Computed values

Rb$_3$U$_2$TiSe$_6$ (C2/m) / HSE / theoretical E$_g$: 0.12 eV
C$_7$H$_7$ClN$_2$O$_3$ (C2/c) / r2SCAN+rVV10 / 2p orbital population per C atom (occupied states): 2.6 / C 2p-band center vs. VBM (occupied states): -4.91 eV / 1s orbital population per H atom (occupied states): 0.5 / H 1s-band center vs. VBM (occupied states): -5.65 eV / 2p orbital population per O atom (occupied states): 4.8 / O 2p-band center vs. VBM (occupied states): -3.43 eV
LaBi$_2$Cu$_2$O$_4$Te$_2$ (I4/mmm) / r2SCAN+rVV10 / total DOS at the Fermi energy calculated with SOC: 0.18 per eV per atom
cassiterite (tin dioxide), In$_{Sn}$-Sb$_{Sn}$ pair / HSE / transition level ε(+/0) measured from the VBM: 0.26 eV / transition level ε(+/0) measured down from the CBM: 2.58 eV
Y2Ni3PtGe4 (P-4m2) / r²SCAN / Y 4d PDOS at E$_F$ (states/eV/Y atom): 0.50 / Ni 3d PDOS at E$_F$ (states/eV/Ni atom): 0.47 / Pt 5d PDOS at E$_F$ (states/eV/Pt atom): 0.34 / Ge 4s PDOS at E$_F$ (states/eV/Ge atom): 0.040 / Ge 4p PDOS at E$_F$ (states/eV/Ge atom): 0.26
Li$_2$Pr$_2$Ge$_3$ (Cmcm) / r²SCAN / density of electronic states at ε$_F$: 0.16 per eV per atom
Sr5P8 (C2/m), at 600 K / r2SCAN+rVV10 / cutoff frequency for 50% of the phonon heat transport: 58 cm^-1 / cutoff frequency for 90% of the phonon heat transport: 122 cm^-1
AgTaO(SeO3)2 (Cmcm), (110) surface, ending in O over half a plane of Ag, Se and 3 O, from the bulk band edges / r2SCAN+rVV10 / surface electron affinity χ: 3.61 eV
Eu$_2$RuH$_6$ (Fm$\bar{3}$m) / HSE / theoretical E$_g$: 1.84 eV
PtSeS (P2$_1$/m) / r2SCAN+rVV10 / single-crystal elastic constant C46: -15.1 GPa
SrRu2Si2 (Fddd) / r²SCAN / interband imaginary permittivity ε″ at 3 eV: 12 / interband imaginary permittivity ε″ at 5 eV: 5.8
BYNO (I4/m), at T = 300 K / r²SCAN / κ$_L$ ∥ a (within one 100 nm grain): 1.7 W/m·K / b-axis κ$_{ph}$ within one 100 nm crystallite: 1.7 W/m·K / grain-interior phonon thermal conductivity parallel to c at 100 nm grain size: 1.9 W/m·K
La$_2$Cu$_3$Au$_2$ (C2/m) / r²SCAN / unscreened free-electron (Drude) plasma energy: 3.74 eV / lowest of the three principal unscreened plasma energies: 3.21 eV / first (lowest) plasmon energy: 11.01 eV / plasmonic quality factor −ε$_1$/ε$_2$ at 633 nm: 0.66 / solar absorptance at zero transmittance: 38 % / daylight transmittance of a 10 nm film: 37 %
YWC$_2$ (Pnma) / r²SCAN / middle principal plasma frequency normalised by the highest: 0.88 / solar-weighted absorptance of a planar surface: 50 % / visible light transmission (VLT) at 10 nm film thickness: 27 % / plasmonic quality factor −ε$_1$/ε$_2$ at 633 nm: 0.00 / reflectivity R(λ = 633 nm): 48 % / ΔR between polarizations at 633 nm: 6 points
NbIr$_5$ (Cmmm) / r²SCAN / incompressibility: 344 GPa
TiAgAuZn (F-43m) / r²SCAN / CIE L*: 70 / CIE 1976 a* coordinate: 4 / b* coordinate in CIELAB colour space: -6 / colour coordinate C* (CIELAB): 7
Pt$_3$Bi$_2$ (Ibam) / r²SCAN / 5d orbital population per Pt atom (occupied states): 9.1 / Pt 5d-band center vs. E$_F$ (occupied states): -3.11 eV / 6s orbital population per Bi atom (occupied states): 1.8 / Bi 6s-band center vs. E$_F$ (occupied states): -11.25 eV / 6p orbital population per Bi atom (occupied states): 3.0 / Bi 6p-band center vs. E$_F$ (occupied states): -4.15 eV
Cu$_3$In$_2$(PO$_4$)$_4$ (P2$_1$/c) / r²SCAN / energy above the convex hull: 2 meV/atom / cohesive energy per atom: 4.97 eV per atom / density: 4.49 g/cc [experimental value: density = 4.519 g/cm³ (monoclinic, calculated from X-ray cell)]
CuCrZrS4 (Cm) / r²SCAN (remark: without LO-TO splitting) / highest-frequency Γ mode without LO–TO splitting: 387 cm^-1
NaGdO$_2$ (I4$_1$/amd), at T = 300 K / r²SCAN / lattice thermal conductivity κ$_L$: 6.3 W/m·K / lattice contribution to thermal conductivity in the isotopically pure limit: 6.3 W/m·K / lattice thermal conductivity including grain-boundary scattering (100 nm grains): 3.6 W/m·K / lattice contribution to the thermal diffusivity: 2.5 mm²/s / isochoric volumetric heat capacity: 2.51 MJ/(m³ K) / C$_v$-weighted anharmonic phonon linewidth as % of frequency: 2.8
InZr$_3$N$_2$ (P6$_3$/mmc) / r²SCAN / single-crystal elastic constant C11: 316 GPa / single-crystal elastic constant C12: 82.7 GPa / single-crystal elastic constant C13: 114 GPa / single-crystal elastic constant C33: 273 GPa / single-crystal elastic constant C44: 103 GPa
Li$_2$Cu$_2$IrO$_6$ (C2/m) / r2SCAN+U / maximum local spin magnetic moment μ$_{spin}$ within a sphere: 1.05 μB
Co$_4$Ni$_5$ (001) (I4/mmm), 5.2-Å-thick slab / r²SCAN / electron work function: 4.68 eV
InRuO4 (P21/c) / r²SCAN / single-crystal elastic constant C46: -44.8 GPa